G0W0 from r²SCAN predicts that Ge(TeO3)2 (space group P2_1/c, monoclinic) has a theoretical E_g^dir (G0W0, no excitonic effects) of 6.20 eV.